Computed values

r²SCAN gives Zr5S2 (space group C2/c) a ΔE_hull of 58 meV atom⁻¹, an E_coh of 5.92 eV/atom, a DOS at the Fermi level of 0.56 per eV per atom, a γ_band of 9.31 mJ/(mol K²) and a calculated density of 6.28 g/cm^3.
r2SCAN+rVV10 predicts that BaAsSe3 (space group Pna21) has a ΔE_hull of 95 meV atom⁻¹, an E_coh of 3.68 eV/atom, a DOS at the Fermi level of 0.23 per eV per atom, a γ_band of 2.65 mJ/(mol K²) and a calculated density of 5.05 g/cm^3.
r2SCAN+U+rVV10 gives Rb3Mn2Br2Cl5 (space group I4/mmm) a S_vib(50 K) of 92 J/(mol K), a S_vib(100 K) of 226 J/(mol K), a S_vib(200 K) of 406 J/(mol K), a S_vib(298 K) of 518 J/(mol K), a S_vib(600 K) of 725 J/(mol K) and a S_vib(1000 K) of 876 J/(mol K).
r2SCAN+rVV10 predicts that NiPdTe2 (space group Immm) has a ΔE_hull of 84 meV atom⁻¹, an E_coh of 3.80 eV/atom, a DOS at the Fermi level of 0.39 per eV per atom, a γ_band of 3.68 mJ/(mol K²), a calculated density of 7.69 g/cm^3 and a ΔHf (incl. SOC) of -0.206 eV/atom.
r²SCAN predicts that Li3Pd2Sn (space group Fddd) has a ΔE_hull of 3 meV atom⁻¹, an E_coh of 3.23 eV/atom, a DOS at the Fermi level of 0.25 per eV per atom, a γ_band of 3.54 mJ/(mol K²), a calculated density of 6.39 g/cm^3 and a ΔHf (incl. SOC) of -0.523 eV/atom.
r²SCAN gives FeNiP (space group P-62m) a ΔE_hull of 52 meV atom⁻¹, an E_coh of 4.62 eV/atom, a DOS at the Fermi level of 0.49 per eV per atom, a γ_band of 3.48 mJ/(mol K²) and a calculated density of 7.35 g/cm^3.
PBEsol+DMFT gives Sc2NiZn (space group P4/mmm) a Sommerfeld coefficient γ of 6.292 mJ/(mol K²).
r²SCAN predicts that Y2ScNiCu2Al3 (space group Amm2) has a ΔE_hull of 16 meV atom⁻¹, an E_coh of 4.46 eV/atom, a DOS at the Fermi level of 0.76 per eV per atom, a γ_band of 16.20 mJ/(mol K²) and a calculated density of 5.03 g/cm^3.